{"formula": "CuGaSi2P4", "sg": "I-4", "xc": "MPB, on r²SCAN with the gap of HSE06", "minimum waveguide pitch (two guides, λ = 1550 nm) [nm]": 1079}